[r2SCAN] NaNb9W4Se2 [P4/mmm]: cell volume V = 283.0 Å³, number of formula units Z = 1
[r2SCAN] Y6Ag5Zn [Cmmm]: cell volume = 567.1 Å³, number of atoms in the cell = 24
[PBEsol] Ga2AlP2N [Cm]: cell volume V = 200.9 Å³, number of atoms in the cell = 12
[PBEsol] spinel Sn3N4: volume of the conventional unit cell (56 atoms) = 739.2 Å³, volume per atom = 13.20 Å³